Calculated properties

At the r2SCAN+U level, SrLa2Mn3O9 (P-3c1) shows an energy above the convex hull of 0.0 meV atom⁻¹, a density of states at the Fermi energy of 0.07 per eV per atom, a band-structure Sommerfeld coefficient γ_band of 2.6 mJ/(mol K²) and a crystallographic density Dx of 6.38 g/cm^3.
According to r2SCAN meta-GGA, Y3Rh3Ga8 (Immm) has an energy above the convex hull of 43 meV atom⁻¹, a cohesive energy of 4.45 eV atom⁻¹, a density of states at the Fermi energy of 0.51 per eV per atom, a band-structure Sommerfeld coefficient γ_band of 16.8 mJ/(mol K²) and a crystallographic density Dx of 7.54 g/cm^3.
At the r2SCAN meta-GGA level, GaIr₅Zr₂ (No. 55) shows an energy above the convex hull of 0.0 meV atom⁻¹, a cohesive energy of 7.08 eV atom⁻¹, a density of states at the Fermi energy of 0.50 per eV per atom, a band-structure Sommerfeld coefficient γ_band of 9.44 mJ/(mol K²), a crystallographic density Dx of 16.17 g/cm^3 and an energy of formation including the spin-orbit interaction of -0.832 eV atom⁻¹.
At the r2SCAN meta-GGA level, PdMo₄Ta₅ (No. 123) shows an energy above the convex hull of 35 meV atom⁻¹, a cohesive energy of 6.84 eV atom⁻¹, a density of states at the Fermi energy of 0.64 per eV per atom, a band-structure Sommerfeld coefficient γ_band of 15.1 mJ/(mol K²), a crystallographic density Dx of 13.9 g/cm^3 and an energy of formation including the spin-orbit interaction of -0.205 eV atom⁻¹.
According to r2SCAN meta-GGA, Zn₂Ir₇La₃ (No. 166) has an energy above the convex hull of 0.0 meV atom⁻¹, a cohesive energy of 6.07 eV atom⁻¹, a density of states at the Fermi energy of 0.39 per eV per atom, a band-structure Sommerfeld coefficient γ_band of 11.0 mJ/(mol K²), a crystallographic density Dx of 14.39 g/cm^3 and an energy of formation including the spin-orbit interaction of -0.678 eV atom⁻¹.
At the r2SCAN meta-GGA level, BiZr₅As₂ (No. 140) shows an energy above the convex hull of 0.0 meV atom⁻¹, a cohesive energy of 5.50 eV atom⁻¹, a density of states at the Fermi energy of 0.49 per eV per atom, a band-structure Sommerfeld coefficient γ_band of 9.28 mJ/(mol K²), a crystallographic density Dx of 8.12 g/cm^3 and an energy of formation including the spin-orbit interaction of -0.926 eV atom⁻¹.
According to r2SCAN meta-GGA, Sc3Cu2Ga3 (Cmcm) has an energy above the convex hull of 17 meV atom⁻¹, a cohesive energy of 4.12 eV atom⁻¹, a density of states at the Fermi energy of 0.46 per eV per atom, a band-structure Sommerfeld coefficient γ_band of 8.72 mJ/(mol K²) and a crystallographic density Dx of 5.66 g/cm^3.
According to r2SCAN meta-GGA, ZnFe₅Sc₂B₂ (No. 127) has an energy above the convex hull of 185 meV atom⁻¹, a cohesive energy of 4.70 eV atom⁻¹, a density of states at the Fermi energy of 0.49 per eV per atom, a band-structure Sommerfeld coefficient γ_band of 11.4 mJ/(mol K²) and a crystallographic density Dx of 6.34 g/cm^3.